Simulation summary

Cd6Se3Te2S (P31m) by WC (remark: doubtful: it includes the strain energy of another functional's geometry) => alloy formation enthalpy from the P3m1 parent compounds Cd$_{2}$SeTe and Cd$_{2}$SeS -4.147 meV atom⁻¹